First-principles data

Crystal, Symmetry, Theory, Result
Pd9Tl2Pb, P4/mmm, DFT-r2SCAN, cell volume V 200.0 Å³; number of formula units Z 1
RuSbTe4, P21/m, r²SCAN+rVV10, cell volume V (48 atoms) 1352 Å³
rock-salt potassium bromide, -, DFT-PBEsol, cell volume V (8 atoms) 281.8 Å³; volume per atom 35.22 Å³
C14H12F2N4O4, Cc, r²SCAN+rVV10, cell volume V 1400 Å³; number of formula units Z 4; volume per atom 9.720 Å³
Ta (tantalum), Im-3m, DFT (LDA), cell volume V (2 atoms) 34.36 Å³
GaPb, P63/mmc, PET-OMat-S (machine-learned potential), cell volume V (4 atoms) 109.7 Å³; volume per atom 27.44 Å³
Sr2Pd6CuAg3, P-6m2, DFT-PBEsol, cell volume V 222.9 Å³; number of atoms in the cell 12
Sb2AsP9, P1, optB88-vdW, cell volume V (12 atoms) 269.4 Å³; volume per atom 22.45 Å³